DFT results

Q: What does r2SCAN+rVV10 give for (HF)3(NF3) [P1]?
A: The density is 1.95 g/cm³, the energy above competing phases is 17 meV/atom and the cohesive energy is 2.93 eV/atom.

Task: estimate the r2SCAN result for MgBe15S16 [I-43m].
Answer: net moment 0.0 μB per atom

Q: What does r2SCAN+rVV10 give for LiAuS [Cmcm]?
A: The net moment is 0.0 μB per atom.

Q: What does PET-OMAD-S (machine-learned potential) give for InI [Cmcm] (at 3 GPa) (remark: without LO-TO splitting)?
A: The top optical phonon is 115 cm⁻¹.

Task: estimate the r2SCAN+rVV10 result for ilmenite-type TlSbO3.
Answer: density 7.21 g/cm³, energy above competing phases -82 meV/atom and cohesive energy 4.17 eV/atom

Task: estimate the PBE result for Ta3NbC4 [I4/mmm].
Answer: density of states within about 0.2 eV of the Fermi level 0.327 states/eV per atom

Task: estimate the PET-OMAD, quasi-harmonic to first order (on a structure that the potential relaxed and DFT didn't) result for Pd3Pb2S2 [R-3m].
Answer: mean linear thermal expansion at 300 K by a learned potential 15.4 10⁻⁶/K, thermal expansion along a at 300 K by a learned potential -2.2 10⁻⁶/K, thermal expansion along b at 300 K by a learned potential -2.2 10⁻⁶/K and thermal expansion along c at 300 K by a learned potential 50.6 10⁻⁶/K

Q: What does HSEsol give for Ag2TeSe2S [P2_1/c]?
A: The theoretical band gap is 1.2 eV.